Calculated properties

SrLaIn in Pnma / r2SCAN meta-GGA / average Sr Bader charge 1.16 e / average La Bader charge 1.05 e / average In Bader charge -2.20 e
C9H8N2O7 in #43 / r²SCAN+rVV10 / average C Bader charge 0.92 e / average H Bader charge 0.10 e / average O Bader charge -1.08 e / average N Bader charge -0.73 e
HfPd9Sn2 intermetallic in #123 / r2SCAN meta-GGA / average Hf Bader charge 1.86 e / average Pd Bader charge -0.40 e / average Sn Bader charge 0.85 e
yttrium silver oxide (YAgO) in #64 / r2SCAN meta-GGA / average Ag Bader charge -0.63 e / average Y Bader charge 2.08 e / average O Bader charge -1.45 e
Mn4RhPd3 intermetallic in #47 / r2SCAN meta-GGA / average Mn Bader charge 0.78 e / average Rh Bader charge -0.82 e / average Pd Bader charge -0.77 e
Sc5Rh2Al4 intermetallic in #55 / r2SCAN meta-GGA / average Sc Bader charge 1.43 e / average Rh Bader charge -2.23 e / average Al Bader charge -0.68 e
strontium palladium antimonide (SrPd2Sb) in #62 / r2SCAN meta-GGA / average Sr Bader charge 1.40 e / average Pd Bader charge -0.65 e / average Sb Bader charge -0.11 e
Hf2MnCo2 intermetallic in #71 / r2SCAN meta-GGA / average Hf Bader charge 1.40 e / average Mn Bader charge 0.00 e / average Co Bader charge -1.40 e
ScHfZrRh intermetallic in #99 / r2SCAN meta-GGA / average Sc Bader charge 1.33 e / average Hf Bader charge 0.81 e / average Rh Bader charge -1.94 e
scandium tantalum phosphide (ScTaP) in #62 / r2SCAN meta-GGA / average Sc Bader charge 1.47 e / average Ta Bader charge 0.34 e / average P Bader charge -1.81 e
Ga2GeBr8 in #12 / r²SCAN+rVV10 / average Ga Bader charge 1.40 e / average Ge Bader charge 1.01 e / average Br Bader charge -0.48 e
La2GaAl2 in C2/m / r2SCAN meta-GGA / average La Bader charge 1.26 e / average Ga Bader charge -1.96 e / average Al Bader charge -0.28 e